Computed values

1. FeAu2CdZn4 (space group R-3m, no. 166): PET-OMat-S (machine-learned potential) cell volume V (hexagonal axes) 381.8 Å³, number of atoms in the cell 24